Computed values

(1 1 0) orthorhombic Na2HgSn surface (Cmcm) by r2SCAN → surface energy γ 0.33 J/m^2